Co4Ni7Rh (space group P-1, #2) by DFT-r2SCAN => net spin moment 1.1 μB per atom
RhNiAg4 (space group Pmmm, #47) by optB86b-vdW => net spin moment 0.1 μB per atom
CoFeO2(OH)2 (space group C2/m, #12) by r2SCAN+rVV10 => net spin moment 0.0 μB per atom
YCoCuGe2 (space group I-4m2, #119) by DFT-r2SCAN => net spin moment 0.3 μB per atom
Rb2NaWF6 (space group Fm-3m) by r2SCAN+U => net spin moment 0.3 μB per atom
Mg4CrPd15 (space group P4/mmm, #123) by DFT-r2SCAN => net spin moment 0.0 μB per atom
BaEuZn4Si3Ge (space group Cm, #8), m/n superlattice, m = 2, n = 2 by DFT-HSE06 => net spin moment 0.7 μB per atom
GdZrO4 (space group C2/m, #12) by r2SCAN+rVV10 => net spin moment 0.0 μB per atom
Cs4Mn3SnCl12 (space group Im-3m, #229) by r2SCAN+U+rVV10 => net spin moment 0.0 μB per atom
RbCuRuF6 (space group C2/c, #15) by DFT-r2SCAN => net spin moment 0.0 μB per atom
Ag2InGaSe4 (space group I-4, #82) by HSE06+D3 => net spin moment 0.0 μB per atom
MnCo2As (space group Fm-3m, #225) by DFT-r2SCAN => net spin moment 1.5 μB per atom
weberite-type Y3TaO7 (space group C2221, #20) by DFT-r2SCAN => net spin moment 0.0 μB per atom
FeAl2Se3S (space group P1, #1) by DFT-r2SCAN => net spin moment 0.0 μB per atom
C15 GdRh2 by DFT-r2SCAN => net spin moment 2.3 μB per atom; vs measured: saturation moment per atom = 2.27 μB (cubic Laves)
YbFe4Ge2 (space group P42/mnm, #136), (0 0 1)-oriented surface, 9.4 Å thick by DFT-r2SCAN (remark: 4f moments left out) => net spin moment 1.4 μB per atom
Ce3Rh3Si2 (space group Pnma, #62) by DFT-r2SCAN => net spin moment 0.4 μB per atom
austenitic Ni2FeGa by DFT-r2SCAN => net spin moment 0.9 μB per atom; vs measured: Ni2FeGa (orthorhombic martensite): saturation moment per atom = 0.792 μB (5 K)
HfTi2Nb (space group P4/mmm, #123) by DFT-r2SCAN => net spin moment 0.0 μB per atom
Cu3(TeO3)2F2 (space group C2/m, #12) by r2SCAN+rVV10 => net spin moment 0.0 μB per atom
Co3CuAl4 (space group P4/mmm, #123) by DFT-r2SCAN => net spin moment 0.0 μB per atom
Hf4TiSn3O16 (space group P1, #1) by DFT-r2SCAN => net spin moment 0.0 μB per atom
Fe2MnPdNi4 (space group P4/mmm, #123) by DFT-r2SCAN => net spin moment 1.7 μB per atom
CrMnAl2 (space group P4/mmm, #123) by DFT-HSE06 => net spin moment 1.8 μB per atom
Rb2LiTiCl6 (space group P-3m1), (10-10) surface, 18.1 Å film by SOGGA => net spin moment 0.1 μB per atom
1T-niobium ditelluride by r2SCAN+rVV10 => net spin moment 0.0 μB per atom
cesium hexafluorouranate(V) (space group R-3, #148) by revM06 => net spin moment 0.1 μB per atom
ScHfSi (space group Pmc21, #26) by DFT-r2SCAN (remark: the magnetic order is undecided) => net spin moment 0.0 μB per atom
weberite-type La3TaO7 (space group Cmcm, #63) by DFT-HSE06 => net spin moment 0.0 μB per atom
K2Na2NbW3O12 (space group Pmm2, #25) by r2SCAN+U => net spin moment 0.0 μB per atom
ZrCuSi2 (space group P4/nmm, #129) by DFT-r2SCAN => net spin moment 0.0 μB per atom
211 MAX phase chromium aluminum carbide by DFT-PBEsol => net spin moment 0.0 μB per atom